α-As2Te3 [C2/m], electrons by HSE06 with spin–orbit coupling -> thermopower at 900 K for a doping level of 1e+18 cm⁻³ -240 μV/K, thermopower at 900 K for a doping level of 1e+19 cm⁻³ -360 μV/K, thermopower at 900 K for a doping level of 1e+20 cm⁻³ -214 μV/K, thermopower at 900 K for a doping level of 1e+21 cm⁻³ -95 μV/K
Cd(CH4N2S)2(SCN)2 (bis(thiourea) cadmium thiocyanate) [P-1, #2], n-type carriers by HSE06 with spin–orbit coupling -> thermopower at 900 K for a doping level of 1e+18 cm⁻³ -759 μV/K, thermopower at 900 K for a doping level of 1e+19 cm⁻³ -561 μV/K, thermopower at 900 K for a doping level of 1e+20 cm⁻³ -362 μV/K, thermopower at 900 K for a doping level of 1e+21 cm⁻³ -160 μV/K
Ba2Y3Si2O8F5 [Pba2, #32], p-type carriers by r²SCAN with spin–orbit coupling (remark: The holes are so heavy that they may hop rather than move in bands, which the calculation assumes) -> thermopower at 900 K for a doping level of 1e+18 cm⁻³ 793 μV/K, thermopower at 900 K for a doping level of 1e+19 cm⁻³ 595 μV/K, thermopower at 900 K for a doping level of 1e+20 cm⁻³ 396 μV/K, thermopower at 900 K for a doping level of 1e+21 cm⁻³ 195 μV/K
Sr2GeO4 [P21/c], electrons by r²SCAN with spin–orbit coupling -> thermopower at 900 K for a doping level of 1e+18 cm⁻³ -523 μV/K, thermopower at 900 K for a doping level of 1e+19 cm⁻³ -327 μV/K, thermopower at 900 K for a doping level of 1e+20 cm⁻³ -148 μV/K
InSbS [C2/m, #12], n-type carriers by r²SCAN with spin–orbit coupling -> thermopower at 900 K for a doping level of 1e+18 cm⁻³ -532 μV/K, thermopower at 900 K for a doping level of 1e+19 cm⁻³ -340 μV/K, thermopower at 900 K for a doping level of 1e+20 cm⁻³ -181 μV/K, thermopower at 900 K for a doping level of 1e+21 cm⁻³ -103 μV/K
SrSb2O4 [C2/m, #12], p-type carriers by r²SCAN with spin–orbit coupling -> thermopower at 900 K for a doping level of 1e+18 cm⁻³ 756 μV/K, thermopower at 900 K for a doping level of 1e+19 cm⁻³ 558 μV/K, thermopower at 900 K for a doping level of 1e+20 cm⁻³ 362 μV/K, thermopower at 900 K for a doping level of 1e+21 cm⁻³ 180 μV/K
MgCdTeSe [R3m, #160], n-type carriers by HSE06 with spin–orbit coupling -> thermopower at 900 K for a doping level of 1e+18 cm⁻³ -410 μV/K, thermopower at 900 K for a doping level of 1e+19 cm⁻³ -220 μV/K, thermopower at 900 K for a doping level of 1e+20 cm⁻³ -80 μV/K
RhF3 [R-3c], holes by HSE06 with spin–orbit coupling -> thermopower at 900 K for a doping level of 1e+18 cm⁻³ 882 μV/K, thermopower at 900 K for a doping level of 1e+19 cm⁻³ 684 μV/K, thermopower at 900 K for a doping level of 1e+20 cm⁻³ 486 μV/K, thermopower at 900 K for a doping level of 1e+21 cm⁻³ 288 μV/K
LuBiO4 [P21/c], electrons by HSE06 with spin–orbit coupling -> thermopower at 900 K for a doping level of 1e+18 cm⁻³ -520 μV/K, thermopower at 900 K for a doping level of 1e+19 cm⁻³ -324 μV/K, thermopower at 900 K for a doping level of 1e+20 cm⁻³ -148 μV/K
Sr2Sb2O2Se3 [C2/m], holes by r²SCAN with spin–orbit coupling (remark: The undoped crystal's own electrons and holes change the coefficient by 10 μV/K or more up to 10¹⁸ per cm³ at 900 K, and the second set's often at heavier doping and lower temperature too. Those values hang on the gap, and on giving electrons and holes the same relaxation time. r2SCAN usually makes a gap too narrow. HSE06 gives these bands a gap of 1.12 eV) -> thermopower at 900 K for a doping level of 1e+18 cm⁻³ 484 μV/K, thermopower at 900 K for a doping level of 1e+19 cm⁻³ 396 μV/K, thermopower at 900 K for a doping level of 1e+20 cm⁻³ 218 μV/K, thermopower at 900 K for a doping level of 1e+21 cm⁻³ 84 μV/K
In2SeS2 [I4_1md, #109], p-type carriers by r²SCAN with spin–orbit coupling -> thermopower at 900 K for a doping level of 1e+18 cm⁻³ 803 μV/K, thermopower at 900 K for a doping level of 1e+19 cm⁻³ 605 μV/K, thermopower at 900 K for a doping level of 1e+20 cm⁻³ 407 μV/K, thermopower at 900 K for a doping level of 1e+21 cm⁻³ 211 μV/K
Ta2PdSe2S4 [C2/m, #12], p-type carriers by HSE06 with spin–orbit coupling -> thermopower at 900 K for a doping level of 1e+18 cm⁻³ -6 μV/K, thermopower at 900 K for a doping level of 1e+19 cm⁻³ -5 μV/K, thermopower at 900 K for a doping level of 1e+20 cm⁻³ 4 μV/K, thermopower at 900 K for a doping level of 1e+21 cm⁻³ 16 μV/K